VASP (PBEsol with hybrid band edges) predicts that diamond (C), doped with 10^19.4 cm⁻³ B, grown at 1700 °C with 10^−3 bar of hydrogen, annealed at 575 °C (remark: hydrogen from H2 or its compound with the anion, whichever gives it the lower chemical potential; in holes, at the solubility limit) has a common logarithm of the doping limit per cubic centimetre of 17.76.

VASP (PBEsol) predicts that Cu2O, doped with 10^15 cm⁻³ Mg, grown at 1100 °C with anion share 1 and 10^−2 bar of hydrogen, annealed at 775 °C (remark: hydrogen from H2 or its compound with the anion, whichever gives it the lower chemical potential; in holes, at the solubility limit) has a common logarithm of the doping limit per cubic centimetre of 20.81.